HfIr₂ (Cmmm, orthorhombic) | HISS | unit cell volume (Z = 4) 188.8 Å³
Cu₃(TeO₃)₂Cl₂ (C2/m, monoclinic) | r2SCAN+U+rVV10 | unit cell volume (26 atoms) 430.0 Å³
Ta6Al7 (R-3m) | r²SCAN | unit cell volume (hexagonal axes, 39 atoms) 626.3 Å³ | volume per atom 16.06 Å³
GaLuO₃ (Imm2, orthorhombic) | MACE-MPA-0+D3(BJ) (machine-learned potential) | unit cell volume 223.6 Å³ | number of formula units Z 4
AlGaP2 (P3m1) | PET-MAD-S 1.6 (machine-learned potential) | unit cell volume (8 atoms) 163.4 Å³
Zr₂Rh₃Al₉ (C2/c, monoclinic) | r²SCAN | unit cell volume (Z = 4) 878.6 Å³
Cd₂₈O₅S₂₃ (P-4m2, tetragonal) | r2SCAN+rVV10 | unit cell volume 1290 Å³ | number of atoms in the cell 56
NbSiO₄ (I4₁/amd, tetragonal) | r2SCAN+rVV10 | unit cell volume (24 atoms) 254.4 Å³
GdBiO4 (P21/c) | GGA-PBEsol | unit cell volume (24 atoms) 326.9 Å³ | volume per atom 13.62 Å³
MoNbSi₂ (R-3m, rhombohedral) | PET-OMat-S (machine-learned potential) | unit cell volume (hexagonal axes) 196.4 Å³ | number of atoms in the cell 12
CaYLiS₃ (C2/m, monoclinic) | GGA-PBEsol | unit cell volume 491.3 Å³ | number of formula units Z 4
WC-type MoC | HSE06 | unit cell volume (2 atoms) 20.24 Å³
SnGeSi₄N₈ (I-4, tetragonal) | GGA-PBEsol | unit cell volume 301.2 Å³ | number of formula units Z 2
SeS₁₁ (C2, monoclinic) | PBE+D3(BJ) (remark: doubtful) | unit cell volume (Z = 2) 573.9 Å³ | volume per atom 23.91 Å³
BeCdO₂ (I-42d, tetragonal) | GGA-PBEsol | unit cell volume 166.4 Å³ | number of formula units Z 4
MgHgS₂ (P-4m2, tetragonal) | PBEsol+D3(BJ) | unit cell volume 94.76 Å³ | number of formula units Z 1 | volume per atom 23.69 Å³
L12 LaPd₃ | SCAN | unit cell volume (4 atoms) 73.96 Å³ | volume per atom 18.49 Å³
La₁₂Ta₃ReO₂₈ (Pm, monoclinic) | r2SCANh | unit cell volume 659.1 Å³ | number of formula units Z 1
CuAgBiO₃ (Pc, monoclinic) | r2SCANh | unit cell volume (24 atoms) 335.3 Å³
GeHf₂N₄ (Pm, monoclinic) | PET-OMat-S (machine-learned potential) | unit cell volume 215.3 Å³ | number of formula units Z 2
Al₃AsBi₂ (P3m1, trigonal) | PBEsol+D3(BJ) | unit cell volume 166.9 Å³ | number of formula units Z 1 | volume per atom 27.82 Å³
CrUO₄ (Pbcn, orthorhombic) | HSE06 | unit cell volume 290.4 Å³ | number of formula units Z 4
Sr₃CdS₄ (Pm-3m, cubic) | AM05 | unit cell volume 202.7 Å³ | number of formula units Z 1
luzonite AlGa3As4 (P-43m) | GGA-PBEsol | unit cell volume 182.0 Å³ | number of formula units Z 1
Ag₁₂Au₃Ga (P4/mmm, tetragonal) | r²SCAN | unit cell volume 275.7 Å³ | number of atoms in the cell 16
YPbGe (Cmcm, orthorhombic) | r²SCAN | unit cell volume 303.0 Å³ | number of formula units Z 4
ZnAl₂SnN₄ (Pm, monoclinic) | PET-MAD-S 1.6+D3(BJ) (machine-learned potential) | unit cell volume (Z = 1) 94.27 Å³
CePdP (P63/mmc) | AM05 | unit cell volume 114.9 Å³ | number of atoms in the cell 6
NaLaSn₂O₆ (Fm-3m, cubic) | GGA-PBEsol | unit cell volume (Z = 4) 539.5 Å³
WMo₄As₄P (Cm, monoclinic) | GGA-PBEsol | unit cell volume 310.6 Å³ | number of formula units Z 2 | volume per atom 15.53 Å³
ScPtCuZn (F-43m, cubic) | LDA | unit cell volume 232.1 Å³ | number of atoms in the cell 16
CoNi4Si10 (I4/mmm) | SevenNet-l3i5 (machine-learned potential) | unit cell volume 396.3 Å³ | number of atoms in the cell 30